First-principles data

With r2SCAN with spin–orbit coupling, we obtain for Ti3MnPd2Al3 (P-62m, hexagonal) a magnetocrystalline anisotropy energy per unit volume of -0.22 MJ/m³, a magnetic anisotropy energy (MAE) of -0.046 meV per magnetic atom and a spin magnetization of 0.06 T.
Calculations on MoPdGe2Si2 (R-3m) with DFT (r2SCAN) yield a volume per atom of 17 Å^3/atom.
Calculations on Ca2SeF2 (P-3m1) with DFT (PBEsol) yield a minimum optical phonon frequency ω_min at the Γ point (imaginary modes negative) of 150.4 cm-1, a direction-averaged optical dielectric constant of 3.727, an isotropically averaged refractive index n(λ → ∞) of 1.931 and an extraordinary minus ordinary refractive index of -0.133.
With DFT (r2SCAN), we obtain for LaRu2PN (Cmcm, orthorhombic) a (1/ρ)(dρ/dT) at room temperature of 0.38 % per K, a 77 K resistivity of 10 μΩ cm, an electrical resistivity ρ at room temperature of a 8 nm wire oriented along the most favourable of the three axes of 64 μΩ cm, a current-weighted average electron MFP ⟨ℓ⟩ at room temperature of 2.4 nm, a Drude lifetime τ_D at room temperature of 5.2 fs and an electronic heat conductivity λ_e at room temperature by the Wiedemann–Franz–Lorenz law of 11 W/m-K.
With PET-OMat-S (machine-learned potential), we obtain for VMoSi3Ge (Cm, monoclinic) a B_0 of 172 GPa.
With DFT (r2SCAN), we obtain for SmMnB4 (Pbam, orthorhombic) a maximum sphere-projected spin moment m_s without 4f moments of 2.42 Bohr magnetons and an energy of the lowest competing magnetic order relative to the lowest altermagnetic order of -3.7 meV per magnetic atom.
With r2SCAN+rVV10, we obtain for C12H11BrN2O2 (P-1, triclinic) a volume per atom of 10 Å^3/atom.
With DFT (r2SCAN), we obtain for KNaGeO3 (Pna21, orthorhombic) an E above hull of 0.0 meV atom⁻¹, an E_coh of 4.33 eV atom⁻¹ and a crystallographic density D_x of 3.47 g/cm3.
With r2SCAN+rVV10, we obtain for NaPaI4 (C2/m) a Pa atomic magnetic moment μ(Pa) of 1.59 Bohr magnetons.
With DFT (r2SCAN), we obtain for VRh4Zn2In (P4/mmm, tetragonal) a rigidity modulus of 71.8 GPa, a Young's modulus of 193 GPa, a Poisson ratio of 0.34, a crystallographic density D_x of 10.4 g/cm3, a bulk modulus (K) of 204 GPa and a universal anisotropy of 1.5.
Calculations on Cd(NO3)(OH) (P21/c) with DFT (r2SCAN) yield a formation energy of -0.8 eV atom⁻¹.
With DFT (r2SCAN), we obtain for ZrTa (P4/nmm, tetragonal) a plasma frequency of 5.53 eV, a square root of the mean-square Fermi velocity of 4.38 ×10⁵ m/s, a ρ_0 × λ of 7.37 ×10⁻¹⁶ Ω m², a ħω_p,min of 4.35 eV, an ω_p,max of 6.03 eV and a best-axis ρλ of 6.12 ×10⁻¹⁶ Ω m².
With DFT (r2SCAN), we obtain for La2MgAg (P4/mmm, tetragonal) a per-atom electron population of the occupied La(5d) states of 2.5, a centroid of the occupied La 5d PDOS (E_F = 0) of -1.28 eV, a per-atom electron population of the occupied La(4f) states of 0.1, a centroid of the occupied La 4f PDOS (E_F = 0) of -0.93 eV, a per-atom electron population of the occupied Ag(4d) states of 9.7 and a centroid of the occupied Ag 4d PDOS (E_F = 0) of -4.76 eV.
Calculations on RbCdInBr6 (P312, trigonal) with DFT (r2SCAN) yield a volume per atom of 37 Å^3/atom.
Calculations on Zr(AsO4)F (C2/m) (at 300 K) with DFT (r2SCAN) yield a phonon frequency below which 50% of the heat is carried for a grain size of 100 nm of 83 cm-1 and a phonon frequency below which 90% of the heat is carried for a grain size of 100 nm of 291 cm-1.
With r2SCAN+U and HSE06, we obtain for MgMnSiO5 (P-1, triclinic) an ε_inf of 4.48, an ionic permittivity of 14.9, an index of refraction (n) of 2.12, a Δn of 0.246, a reflectivity below the band gap of 0.128 and an electronic polarizability of 10.1 Å³ per formula unit.
Calculations on BaAgO2 (P4/mmm, tetragonal) with DFT (r2SCAN) yield a reflectivity difference ΔR between polarisations at λ = 633 nm of 45 points, a ⟨ε_2^inter⟩ (λ = 800–2500 nm) of 0.3, a mean absorption cross section per unit volume of a small sphere in water at wavelengths from 700 to 1350 nm of 14.9 μm² per μm³ and a mean absorption cross section per unit volume of a small sphere in water at wavelengths from 400 to 700 nm of 26.0 μm² per μm³.
Calculations on the SiO2 (100) [P41212]/tetragonal ZnSnAs2 (110) interface with r2SCAN+rVV10 yield a minimum interfacial distance of 1.82 Å.
Calculations on C10H8ClMnN3O2 (P-1, triclinic) with r2SCAN+rVV10 yield a formation energy of -0.3 eV atom⁻¹.
Calculations on zincblende beryllium telluride with HSE06+D3 yield a calculated bandgap energy of 2.5 eV. As measured, it has a band gap of 2.8 eV (zinc blende, 300 K, indirect, optical reflection).
With r2SCAN and HSE06, we obtain for Cr3RhS6 (R-3, rhombohedral) a frequency of the highest polar LO mode of 385 cm-1.
Calculations on NaCuMg3V3O12 (C2/c) with r2SCAN+U yield a formation energy of -2.5 eV atom⁻¹.
Calculations on CdGaSn2 (P4/mmm) with HISS yield a calculated bandgap energy of 0.0 eV.
Calculations on NaBC5 (P-6m2, hexagonal) with a fit to the RPA's screening (on r2SCAN's bands) yield a screening parameter μ of 1.17 Å⁻¹.
With r2SCAN+U, we obtain for Ba2NiPtO6 (Fm-3m, cubic) a volume per atom of 13 Å^3/atom.
With DFT (r2SCAN), we obtain for SrGe7P12 (R-3, rhombohedral) (absolute temperature 300 K) a phonon frequency below which 50% of the heat is carried for a grain size of 100 nm of 103 cm-1 and a phonon frequency below which 90% of the heat is carried for a grain size of 100 nm of 174 cm-1.
With DFT (r2SCAN), we obtain for Sm2Fe2O3Se2 (I4/mmm) a rigidity modulus of 46.6 GPa, a Young's modulus of 120 GPa, a Poisson ratio of 0.28, a crystallographic density D_x of 6.94 g/cm3, a bulk modulus (K) of 84.2 GPa and a universal anisotropy of 0.70.
With HSE06 with spin–orbit coupling, we obtain for holes in AgAuIn2O4 (P-6m2) a Seebeck coefficient at 900 K and a carrier concentration of 1e+18 cm⁻³ of -45 uV/K, a Seebeck coefficient at 900 K and a carrier concentration of 1e+19 cm⁻³ of 283 uV/K, a Seebeck coefficient at 900 K and a carrier concentration of 1e+20 cm⁻³ of 368 uV/K and a Seebeck coefficient at 900 K and a carrier concentration of 1e+21 cm⁻³ of 173 uV/K.
With r2SCAN+rVV10, we obtain for Cs2KAu3As2 (R-3m) a per-atom electron population of the occupied Cs(5p) states of 6.0, an occupied Cs 5p band centre relative to the VBM of -9.02 eV, a per-atom electron population of the occupied K(3p) states of 6.0, an occupied K 3p band centre relative to the VBM of -15.44 eV, a per-atom electron population of the occupied Au(5d) states of 9.7 and an occupied Au 5d band centre relative to the VBM of -3.46 eV.
With DFT (r2SCAN), we obtain for B11 TiAg (P4/nmm, tetragonal) (absolute temperature 600 K) a κ-weighted median phonon group velocity for transport along the least conductive direction of 1.9 km/s and a κ-weighted median phonon lifetime for transport along the least conductive direction of 4.9 ps.
Calculations on sodium trititanate (Na2Ti3O7) (P21/m, monoclinic) with SCAN (remark: without LO-TO splitting) yield an ω_max(Γ) of 918 cm-1.
With HSE06 with spin–orbit coupling, we obtain for SrCuSbTe3 (P21/m, monoclinic) a 600 K conductivity-to-relaxation-time ratio (undoped) of 0.0018 ×10¹⁸ per Ω m s and a 900 K conductivity-to-relaxation-time ratio (undoped) of 0.045 ×10¹⁸ per Ω m s.